Simulation summary

Q: What does EAM (force field) give for AuPt in #123 (remark: doubtful: it relaxed to a cell whose proportions differ from the given one's by over 8%)?
A: The unit-cell volume (2 atoms) is 31.93 Å³.

Task: estimate the MACE-MPA-0 (machine-learned potential) result for ZnCdTe₂ in #160.
Answer: cell volume (hexagonal axes) 398.8 Å³ and number of formula units Z 3

Task: estimate the r²SCAN+rVV10 result for La₅Sb₄P in #12.
Answer: unit cell volume 665.8 Å³ and number of formula units Z 2

Q: What does r2SCAN give for AlAg₆Mg₁₂ in #148?
A: The volume of the unit cell (hexagonal axes) is 1092 Å³ and the number of atoms in the cell is 57.

Q: What does LDA give for Ir₂TiHfY in #22?
A: The unit cell volume is 391.8 Å³, the number of formula units Z is 4 and the volume per atom is 19.59 Å³.

Q: What does r²SCAN+rVV10 give for Mo3Bi in C2/m?
A: The cell volume V is 3162 Å³ and the number of atoms in the cell is 160.

Q: What does BEEF-vdW give for Ga₃Cd in #65?
A: The unit cell volume is 167.7 Å³ and the number of atoms in the cell is 8.

Q: What does r2SCAN give for HgGeTeO₆ in #149?
A: The volume of the conventional unit cell (9 atoms) is 111.9 Å³.

Task: estimate the r2SCAN result for CoRhIr4 in Pmmn.
Answer: conventional cell volume 163.8 Å³ and number of atoms in the cell 12

Q: What does r2SCAN give for ScYLa₂O₆ in #146?
A: The volume of the conventional unit cell (hexagonal axes) is 437.4 Å³ and the number of atoms in the cell is 30.

Q: What does N12 give for Al₃Ga₃P₂Sb₄ in #156?
A: The cell volume V is 306.7 Å³ and the number of atoms in the cell is 12.

Task: estimate the r2SCAN result for LiCeCu2P2 in P-3m1.
Answer: unit-cell volume (6 atoms) 94.80 Å³ and volume per atom 15.80 Å³